First-principles data

At the r²SCAN+rVV10 level, Sr₂BiGaS₅ in Pnma, #62 shows a volume of the conventional unit cell of 889.6 Å³ and a number of atoms in the cell of 36. According to PET-OMat-S (machine-learned potential), Ag₃Ga in Pm3̄m, #221 has a volume of the conventional unit cell (4 atoms) of 70.09 Å³.